compound & space group & functional & result \\
\hline
HgSe & P42/mnm & r2SCAN+rVV10 & reflectivity at 450 nm 30 %; reflectivity at 550 nm 30 %; reflectivity at 633 nm 28 %; reflectivity at 650 nm 28 % \\
Au2 Cu1 Te4 & C2/m, monoclinic & DFT (r2SCAN) & real part of the dielectric constant at a wavelength of 633 nm -14; imaginary permittivity ε″ at 633 nm 6.8 \\